First-principles data

compound, symmetry, system, theory, remark, Sommerfeld constant [mJ/(mol K²)]
TiCo2Sn, P4/mmm, +1% biaxial strain in the (001) plane, PBEsol+DMFT, -, 29.776
Sc₂FeAg, P4/mmm, -, PBEsol+DMFT, -, 6.384
Mn2AlB2 MAB phase, Cmmm, -, PBEsol+DMFT, -, 17.230
Cu₂STe, P4̄m2, "biaxial ε_∥ = +0.8%, (100) plane", PBEsol+DMFT, -, 5.144
NbB₁₂, Fm3̄m, -, PBEsol+DMFT, -, 4.41
FeV, Pm-3m, -2% biaxial strain in the (001) plane, PBEsol+DMFT, -, 25.56
Nb₄B₂SnGe, P6̄m2, -, PBEsol+DMFT, -, 10.136
Sr₈Ir₄Co₃Pt, R3m, -, PBEsol+DMFT, -, 158.35
Hf₃TiP₄, -, "(112̄0)-oriented slab, around 7 Å in thickness", PBEsol+DMFT, -, 12.336
TiIrGe, P6̄m2, -, PBEsol+DMFT, -, 5.388
PdTe₅, P2/m, -, PBEsol+DMFT, -, 5.952
Cu2TaNb3Sb6, Fmm2, -, PBEsol+DMFT, -, 18.23
CrPt, P4/mmm, -, PBEsol+DMFT, not the ground state, 21.20
TiMoInC, P63mc, -, PBEsol+DMFT, -, 4.408
TiAg, Fd-3m, -, PBEsol+DMFT, -, 13.158
TiSn₂VSe₃S₅, Pm, -, PBEsol+DMFT, -, 46.52